Simulation summary

crystal & symmetry & case & theory & result \\
\hline
MnP-type PtGe & - & - & r²SCAN & average linear thermal expansion coefficient at 100 K 9.2 10⁻⁶/K; average linear thermal expansion coefficient at 200 K 11.4 10⁻⁶/K; average linear thermal expansion coefficient at 300 K 11.9 10⁻⁶/K; average linear thermal expansion coefficient at 400 K 12.1 10⁻⁶/K; average linear thermal expansion coefficient at 500 K 12.2 10⁻⁶/K; average linear thermal expansion coefficient at 700 K 12.3 10⁻⁶/K \\
HfSiO4 & I41/amd & B on Si's site next to interstitial H & HSE06 & E$_{bind}$ (Fermi level at the valence band maximum, energy cost of separating the pair) 0.04 eV; E$_{bind}$ (Fermi level in the middle of the gap, energy cost of separating the pair) 1.25 eV; E$_{bind}$ (Fermi level at the conduction band minimum, energy cost of separating the pair) -0.79 eV; E$_{bind}$ (neutral defects, energy cost of separating the pair) 6.19 eV \\